Hg3SeTe2 in Cc was studied in SCAN+rVV10 (remark: doubtful: it includes the strain energy of another functional's geometry), where its ΔHf equals -0.14 eV atom⁻¹.